Calculated properties

r2SCAN meta-GGA gives a neutral vacancy on the Ge sublattice (VGe) in Ru7Sc4Ge6 (space group Im-3m, cubic) (Ge-rich) a formation energy before relaxation of 3.22 eV.
r2SCAN meta-GGA gives Li4BH10N3 (space group I213, cubic) a frequency of the most intense Raman mode of 3416 cm-1, an area fraction of the most intense Raman line in per cent of 25, a Raman scattering efficiency S of the strongest mode of 130 ×10⁻⁹ per cm per sr, a Raman efficiency summed over all modes of 520 ×10⁻⁹ per cm per sr and a ⟨ε∞⟩ of 2.54.
r2SCAN+rVV10 shifted to the HSE06 gap predicts that Bi2O2BrCl (space group P4mm, tetragonal) has an absorption threshold for vertical transitions at α = 1 μm⁻¹ of 4.07 eV, a calculated absorption onset energy minus bandgap of 0.79 eV, an absorption threshold for vertical transitions at α = 10 μm⁻¹ of 4.50 eV, a direct optical absorption coefficient α at λ = 589 nm of 0.00 per μm and a maximum theoretical PV efficiency for a 0.5-micrometer-thick absorber (direct absorption only) of 0.0 %.
r2SCAN+U gives WO2 (space group Fm-3m) (temperature: 300) (remark: without scattering by spins) a maximum directional κL at 300 K from the r2SCAN+U phonon Boltzmann transport equation of 45.12 W m-1 K-1, a directionally averaged isotopically pure lattice thermal conductivity κ_lat at 300 K from the Boltzmann transport equation with r²SCAN+U of 45.88 W m-1 K-1, a κL along a at 300 K (BTE, r2SCAN+U) of 45.12 W m-1 K-1, a b-axis lattice thermal conductivity κl at T = 300 K from Boltzmann transport theory at the r²SCAN+U level of 45.12 W m-1 K-1 and a lattice thermal conductivity along the c axis at 300 K (BTE, r2SCAN+U) of 45.12 W m-1 K-1.
r2SCAN+rVV10 gives MoTeSe (space group Cm, monoclinic) a shear modulus μ of 26 GPa and a modulus of elasticity of 66 GPa.
r2SCAN meta-GGA gives a-ZrO2 with a crystalline Nb3TiC4 metal gate, with 7 O/nm² at the interface (remark: a learned potential made the glass; this method failed its lab check) a metal gate effective work function of 4.058 eV.
r2SCAN meta-GGA gives amorphous Cu57Y43 (remark: a learned potential made the glass) an isochoric specific heat capacity from harmonic phonons at 100 K of 0.254 J/g·K, an isochoric specific heat capacity from harmonic phonons at 150 K of 0.294 J/g·K, an isochoric specific heat capacity from harmonic phonons at 200 K of 0.311 J/g·K, an isochoric specific heat capacity from harmonic phonons at 250 K of 0.319 J/g·K, an isochoric specific heat capacity from harmonic phonons at 300 K of 0.324 J/g·K and an isochoric specific heat capacity from harmonic phonons at 400 K of 0.329 J/g·K.
r2SCAN meta-GGA gives Co2FeIr6Zr3 (space group C2/m, monoclinic) (remark: not the ground state; doubtful: it relaxed to a cell whose proportions differ from the given one's by over 8%) an electronic DOS in a window of about ±0.4 eV centered on the Fermi energy of 0.592 states/eV per atom, a degree of spin polarisation around EF of -32.08 %, a shear modulus (VRH average) of 98.85 GPa, an E_VRH of 258.9 GPa, a highest Gamma-point phonon wavenumber of the calculated cell of 261.1 cm-1 and a max. atomic spin moment ms of 3.308 μ_B.